Cd2HgTe3 [C222] by DFT-PBE -> volume of the unit cell 874.7 Å³, number of atoms in the cell 24, volume per atom 36.45 Å³
gamma′-Ni3Al [Pm-3m] by DFT (r2SCAN) -> conventional cell volume (4 atoms) 43.84 Å³, volume per atom 10.96 Å³
Ag2In2SeS3 [Pm] by DFT (r2SCAN) -> volume of the unit cell 206.5 Å³, number of atoms in the cell 8
pyrite-type ruthenium(IV) sulfide [Pa-3, No. 205] by PET-OMATPES (a learned potential that was trained on r2SCAN), at its own relaxed structure and not DFT's -> volume of the unit cell (12 atoms) 178.4 Å³
Zr2NbCN2 [P3m1, No. 156] by DFT-PBEsol -> unit cell volume 69.54 Å³, number of formula units Z 1
Eu2Bi3 [Immm] by DFT-PBEsol -> unit-cell volume 318.5 Å³, number of atoms in the cell 10
Ti3CuZn2 [P4/mmm, No. 123] by r2SCAN+D3(BJ) -> volume of the unit cell (Z = 1) 86.93 Å³, volume per atom 14.49 Å³
Ti3Ag [Pm-3n, No. 223] by r2SCAN+SOC -> unit cell volume 133.8 Å³, number of atoms in the cell 8
MgHg2O3 [P-3m1] by DFT-PBEsol -> unit cell volume 75.55 Å³, number of atoms in the cell 6
Ti3Co3Ge2Si [P-6, No. 174] by PET-OMat-S (machine-learned potential) -> conventional cell volume 121.7 Å³, number of formula units Z 1, volume per atom 13.52 Å³
ZnGeCSe [R3m, No. 160] by PET-OMAD-S (machine-learned potential) -> cell volume V (hexagonal axes, 12 atoms) 195.2 Å³
RbCuNiF6 [F-43m, No. 216] by r2SCAN+U -> cell volume 481.0 Å³, number of formula units Z 4, volume per atom 13.36 Å³
LaAu10Zn2 [Fmmm] by DFT (r2SCAN) -> unit cell volume 969.3 Å³, number of atoms in the cell 52, volume per atom 18.64 Å³
Rb2CeBr6 [P21/c, No. 14] by r2SCAN+rVV10 -> cell volume V (18 atoms) 641.2 Å³
IrCu2Al4 [Cmmm] by DFT (r2SCAN) -> unit cell volume (14 atoms) 200.6 Å³
YMoSbO7 [P21/c] by r2SCAN+rVV10 -> conventional cell volume 999.2 Å³, number of atoms in the cell 80